{"formula": "AgTeBr", "sg": "P21/m", "xc": "r2SCAN+rVV10", "mean atomic volume [Å³ per atom]": 28.8}
{"formula": "Sr2YAgS4", "sg": "P2/m", "xc": "r2SCAN shifted to the HSE06 gap", "refractive index extrapolated to infinite wavelength": 2.29, "optical dielectric constant": 5.23, "n at 589 nm": 2.40, "static electronic birefringence": 0.053, "birefringence at 589 nm": 0.073, "E_onset (direct absorption, α = 1/μm) [eV]": 3.07}
{"formula": "rhombohedral CoIn2SnO6", "sg": "#146", "case": "at T = 300 K", "xc": "r2SCAN+U", "lattice thermal conductivity along the a axis [W m⁻¹ K⁻¹]": 9.7, "κph ∥ b [W m⁻¹ K⁻¹]": 9.7, "κL along c [W m⁻¹ K⁻¹]": 9.8}
{"formula": "tetragonal Ca2Pt3AgSn4", "sg": "#115", "xc": "DFT-r2SCAN", "Ca 3d projected DOS at the Fermi level (states/eV per Ca atom)": 0.36, "Pt 5d projected DOS at the Fermi level (states/eV per Pt atom)": 0.25, "Ag 4d projected DOS at the Fermi level (states/eV per Ag atom)": 0.080, "Sn 5s projected DOS at the Fermi level (states/eV per Sn atom)": 0.039, "Sn 5p projected DOS at the Fermi level (states/eV per Sn atom)": 0.47}
{"formula": "HfTa3", "sg": "Fm-3m", "case": "(111) surface", "xc": "r2SCAN+rVV10", "surface energy per unit area [J/m²]": 2.84}
{"formula": "triclinic KCoNpN3", "sg": "#2", "xc": "DFT-r2SCAN", "calculated smallest valence-to-conduction band separation at the same k-point [eV]": 0.17, "calculated Eg^SOC [eV]": 0.09}
{"formula": "Sc6SiS5", "sg": "C2/m", "xc": "DFT-r2SCAN", "formation energy per atom [eV per atom]": -1.92}
{"formula": "ZnS", "sg": "P3m1", "xc": "DFT-r2SCAN", "remark": "signs depend on the cell's orientation", "r33 (electronic contribution) [pm/V]": 1.55, "r13 (electronic contribution) [pm/V]": -0.72, "r51 (electronic contribution) [pm/V]": -0.72, "r22 (electronic contribution) [pm/V]": 0.00}
{"formula": "monoclinic CsSi8H", "sg": "#11", "xc": "DFT-HSE06", "calculated electronic band gap [eV]": 1.18}
{"formula": "orthorhombic W2Nb2CN3", "sg": "#38", "xc": "DFT-HSE06", "density of states within about 0.2 eV of the Fermi energy [states/eV per atom]": 0.211}
{"formula": "GaTi2V2S8", "sg": "Imm2", "xc": "DFT-r2SCAN", "modulus of the titanium nuclear quadrupole coupling e²Qq/h [MHz]": 11.6, "highest ν_NQR(Ti) [MHz]": 2.46, "Vzz(V) [×10²¹ V/m²]": -2.59, "EFG asymmetry (V)": 0.73, "modulus of the vanadium nuclear quadrupole coupling e²Qq/h [MHz]": 3.25, "highest ν_NQR(V) [MHz]": 0.658}
{"formula": "trigonal Zr2CN4", "sg": "#164", "xc": "DD-RSH-CAM", "calculated electronic band gap [eV]": 3.40}
{"formula": "tetragonal V2AuAl", "sg": "#123", "xc": "DFT-r2SCAN", "intraband plasma frequency [eV]": 3.88, "square root of the mean-square Fermi velocity [×10⁵ m/s]": 4.83, "interconnect figure of merit ρλ [×10⁻¹⁶ Ω m²]": 16.7, "lowest Drude plasma frequency [eV]": 3.04, "largest principal value of ωp [eV]": 4.24, "ρλ along the most favorable axis [×10⁻¹⁶ Ω m²]": 14.0}
{"formula": "triclinic C18H18N2O", "sg": "#2", "xc": "DFT-HSE06", "calculated electronic band gap [eV]": 3.37}
{"formula": "monoclinic PtCu4Si", "sg": "#12", "xc": "DFT-r2SCAN", "elastic constant C46 [GPa]": 14.4}
{"formula": "monoclinic Ti5Se8", "sg": "#12", "xc": "DFT-r2SCAN", "magnetic moment per atom [μ_B/atom]": 0.00}